First-principles data

formula	symmetry	theory	remark	result
Al5As3Se3	Pmm2	r2SCAN	-	cell volume 265.0 Å³; number of atoms in the cell 11
PbGe5Si2	Pmm2	HSE06	-	unit cell volume 191.8 Å³; number of formula units Z 1; volume per atom 23.97 Å³
Pt2In3	P-3m1	r²SCAN+rVV10	-	volume of the unit cell (Z = 1) 99.25 Å³
Zr2Co17	P6_3/mmc	r2SCAN	-	unit cell volume 457.9 Å³; number of formula units Z 2
TiOsIr2	P4/mmm	r2SCAN	-	conventional cell volume (4 atoms) 57.20 Å³
Sr3SbBr3	Pm-3m	r²SCAN+rVV10	-	unit cell volume (Z = 1) 260.8 Å³; volume per atom 37.25 Å³
Mg4AlIn3P4O20	P1	PBEsol	-	cell volume (32 atoms) 430.2 Å³; volume per atom 13.44 Å³
InAlI4	I4_1/a	optB86b-vdW	-	cell volume 969.6 Å³; number of atoms in the cell 24
InB3N3P	Amm2	GFN1-xTB (tight binding)	-	unit-cell volume (Z = 2) 249.7 Å³; volume per atom 15.61 Å³
Sc2CF2	R-3m	vdW-DF2	-	cell volume (hexagonal axes, Z = 3) 208.2 Å³; volume per atom 13.88 Å³
Fe5GaSn2	P4/mmm	PBEsol	-	unit cell volume (Z = 2) 213.6 Å³; volume per atom 13.35 Å³
Ca5Sn2As6	Pbam	r2SCAN	-	volume of the conventional unit cell (26 atoms) 670.3 Å³; volume per atom 25.78 Å³
Ba3Fe2TiO9	P6_3mc	r2SCAN	-	unit-cell volume (Z = 2) 388.5 Å³; volume per atom 12.95 Å³
Li2Au2Sn2Sb3As	Fmm2	PBE	-	unit cell volume 1069 Å³; number of atoms in the cell 40; volume per atom 26.72 Å³
HoPtAl	P-62m	r2SCAN	-	cell volume (Z = 3) 173.7 Å³; volume per atom 19.30 Å³
Ta2Pt3Se4S4	Pbam	r²SCAN+rVV10	-	unit cell volume 557.7 Å³; number of formula units Z 2
Ti6NbAl5	Cmmm	SevenNet-l3i5 (machine-learned potential)	doubtful: it relaxed to a cell whose proportions differ from the given one's by over 8%	cell volume V 398.1 Å³; number of formula units Z 2; volume per atom 16.59 Å³
SiNi3	Pm-3m	MACE-MPA-0 (machine-learned potential)	-	cell volume (4 atoms) 43.08 Å³
V4Ir4Zn3Cu	I4mm	SevenNet-0 (machine-learned potential)	-	unit-cell volume (24 atoms) 322.1 Å³; volume per atom 13.42 Å³
InSn2Ta3O10	P4/mmm	r2SCAN	-	unit cell volume 234.1 Å³; number of formula units Z 1
wurtzite ZnO	P63mc	r²SCAN+rVV10	-	conventional cell volume 46.80 Å³; number of atoms in the cell 4
tetrachlorostannane	P-43m	HSE06+D3	doubtful: two programs disagree under rev-vdW-DF2	unit cell volume (Z = 1) 173.4 Å³; volume per atom 34.68 Å³
MgLu2CoO6	R-3	HSE06	-	volume of the unit cell (hexagonal axes, Z = 3) 315.3 Å³; volume per atom 10.51 Å³
YCo3Ni2	P6/mmm	r²SCAN+rVV10	-	unit-cell volume (Z = 1) 80.88 Å³